First-principles data

We ran r2SCAN+U on O4 Pu1 Tl1 (P2₁/c, No. 14) and found that its unit cell volume (12 atoms) is 201.1 Å³. We ran PET-OMAD-S+D3(BJ) (machine-learned potential) on Cd1 Mg1 Te3 Zn1 (P3m1, No. 156) and found that its unit cell volume (12 atoms) is 367.2 Å³. We ran MACE-MPA-0 (machine-learned potential) on Al2 Cs1 Rb1 S4 (C2, No. 5) and found that its unit cell volume is 496.2 Å³, its number of formula units Z is 2 and its volume per atom is 31.01 Å³. We ran r2SCAN+rVV10 on Ca2 Co3 Mg1 Na1 Si3 (P4/nmm, No. 129) and found that its unit cell volume is 373.2 Å³, its number of atoms in the cell is 20 and its volume per atom is 18.66 Å³. We ran GGA-PBEsol on Au1 Cl2 Na1 (Amm2, No. 38) and found that its unit cell volume (8 atoms) is 171.6 Å³. We ran TM on Ni2 Sb1 Sn1 (P6̄m2, No. 187) and found that its unit cell volume (Z = 1) is 66.46 Å³. When Cs2 Hg1 S2 (Pbam, No. 55) is calculated with PET-MAD-S 1.6 (machine-learned potential), the unit cell volume is 374.4 Å³ and the number of atoms in the cell is 10. We ran r2SCAN meta-GGA on Ag1 Ga3 Ge4 Sr2 (P4̄m2, No. 115) and found that its unit cell volume is 216.9 Å³, its number of atoms in the cell is 10 and its volume per atom is 21.69 Å³. When Cd1 O2 Se1 Zr1 (P4/mmm, No. 123) is calculated with DFT-LDA, the unit cell volume is 88.07 Å³ and the number of formula units Z is 1. When YNbO₄ (yttrium orthoniobate) (Cmmm, No. 65) is calculated with r2SCAN meta-GGA, the unit cell volume (Z = 2) is 159.0 Å³. We ran r2SCAN meta-GGA on Pb₂ZrTiO₆ (lead zirconate titanate 50/50) (P4mm, No. 99) and found that its unit cell volume (10 atoms) is 136.9 Å³ and its volume per atom is 13.69 Å³. We ran r2SCAN+D3(BJ) on PdGeS4 (P2/m) and found that its unit cell volume (6 atoms) is 116.9 Å³. When As1 Au1 Cu2 Se4 (P4̄2m, No. 111) is calculated with DFT-LDA, the unit cell volume (8 atoms) is 152.9 Å³ and the volume per atom is 19.12 Å³. We ran GGA-PBEsol on Ba3 Sn2 Te7 (I4/mmm, No. 139) and found that its unit cell volume is 868.9 Å³ and its number of formula units Z is 2. When B4 Fe3 Ni1 (Pm, No. 6) is calculated with PET-OMat-S (machine-learned potential), the unit cell volume is 63.47 Å³, the number of atoms in the cell is 8 and the volume per atom is 7.934 Å³. We ran r2SCAN meta-GGA on Al2 Cu3 In3 Ni2 (Cm, No. 8) and found that its unit cell volume is 305.6 Å³ and its number of atoms in the cell is 20. We ran PET-OMAD-S (machine-learned potential) on Pd5AuInBi (Immm) and found that its unit cell volume (16 atoms) is 264.3 Å³. When Nb₂O₃ (diniobium trioxide) (C2/c, No. 15) is calculated with r2SCAN meta-GGA, the unit cell volume (20 atoms) is 231.8 Å³. When Ge3 La3 Ru2 (C2/m, No. 12) is calculated with PET-OMat-S (machine-learned potential), the unit cell volume (Z = 2) is 379.3 Å³. When InGa2AlAs4 (P-4m2) is calculated with GGA-PBEsol, the unit cell volume is 192.1 Å³ and the number of formula units Z is 1. We ran GGA-PBEsol on C1 Mo2 Si1 (P6̄m2, No. 187) and found that its unit cell volume (Z = 1) is 49.14 Å³ and its volume per atom is 12.29 Å³. When Lu4 S2 Si1 Sn1 (I4̄m2, No. 119) is calculated with SevenNet-0 (machine-learned potential), the unit cell volume is 365.1 Å³ and the number of formula units Z is 2. We ran r2SCAN meta-GGA on Ba1 Hf1 O8 Rb2 Si2 (P3̄m1, No. 164) and found that its unit cell volume (Z = 1) is 207.2 Å³. When CuHg2S2I (Cmc21) is calculated with r2SCAN+rVV10, the unit cell volume is 622.1 Å³ and the number of atoms in the cell is 24. When F5 La1 Zn1 (C2/c, No. 15) is calculated with r2SCAN meta-GGA, the unit cell volume is 454.7 Å³ and the number of formula units Z is 4. We ran r2SCAN meta-GGA on Ge2 Hf13 N12 (R3̄m, No. 166) and found that its unit cell volume (hexagonal axes, 81 atoms) is 1008 Å³. When MnCo2Ge (Fm-3m) is calculated with r2SCAN meta-GGA, the unit cell volume (16 atoms) is 183.8 Å³ and the volume per atom is 11.48 Å³. When As2 Na4 Zn1 (R3̄m, No. 166) is calculated with PET-MAD-S 1.6+D3(BJ) (machine-learned potential), the unit cell volume (hexagonal axes, 21 atoms) is 536.9 Å³ and the volume per atom is 25.57 Å³. When Mo1 Re1 Se4 (Cmmm, No. 65) is calculated with PET-OMat-S (machine-learned potential) (remark: doubtful: it relaxed to a cell whose proportions differ from the given one's by over 8%), the unit cell volume (12 atoms) is 263.0 Å³. When YMgAsSe (R3m) is calculated with HSE06 hybrid DFT, the unit cell volume (hexagonal axes) is 277.1 Å³ and the number of formula units Z is 3. We ran r2SCAN+U on In3 O6 V1 (Ia3̄, No. 206) and found that its unit cell volume (80 atoms) is 995.2 Å³. We ran r2SCAN+U on F6 K2 Mo1 (P3̄m1, No. 164) and found that its unit cell volume is 135.6 Å³ and its number of atoms in the cell is 9.